Crystal, Space group, Method, Mean free path of conduction electrons at room temperature with the r2SCAN meta-GGA [nm]
hexagonal ScCuSi, No. 189, "phonons alone in r²SCAN, at 300 K", 15.8
Ti4C3O, R-3m, "phonons alone in r²SCAN, at 300 K", 4.9
hexagonal CsNd3Se4, No. 194, "phonons alone in r²SCAN, at 300 K", 2.8
tetragonal DyNiCuSi2, No. 129, "phonons alone in r²SCAN, at 300 K", 12.4